Q: What does DFT (PBEsol) give for the Fe-Co-Pd-Rh compound FeCoPdRh (Pmmm)?
A: The unit cell volume is 50.94 Å³ and the number of formula units Z is 1.

Task: estimate the r2SCAN+D3(BJ) result for Kr (P63/mmc).
Answer: unit cell volume (2 atoms) 92.67 Å³

Q: What does DFT (PBEsol) give for Ti4Nb5 (P-3m1)?
A: The unit cell volume (9 atoms) is 152.4 Å³.

Q: What does HSE03+SOC give for HfV2Ga4 (I4/mmm)?
A: The unit cell volume (Z = 2) is 212.3 Å³ and the volume per atom is 15.17 Å³.